| Formula | Space group | System | Method | ħω_p (DMFT, σ(ω) integrated from 0 to 0.5 eV) [eV] |
|---|---|---|---|---|
| LiNi8O9 | R-3 | double counting: following, bands: r2scan, kelvin: 600, wavelength: 5000 | r2SCAN+DMFT at 600 K with no U on the anions, paramagnetic, from the conductivity under 0.5 eV | 1.93 |